First-principles data

1. GePb2C2Sn (space group P3m1, #156): LDA volume of the conventional unit cell 124.1 Å³, number of formula units Z 1, volume per atom 20.69 Å³
2. AlCo3Ta2 (space group R-3m, #166): r²SCAN volume of the conventional unit cell (hexagonal axes, 18 atoms) 238.5 Å³
3. Mo5Al (space group Cmmm, #65): GGA-PBEsol volume of the conventional unit cell 182.0 Å³, number of atoms in the cell 12
4. Sc2CH2 (space group P-3m1): r2SCAN+rVV10 volume of the conventional unit cell (5 atoms) 53.55 Å³, volume per atom 10.71 Å³